First-principles data

HSE06 predicts that MgScAlTe4 (I-4) (+0.5% uniaxial strain along [110]) has a CBM effective mass of 0.50 m0.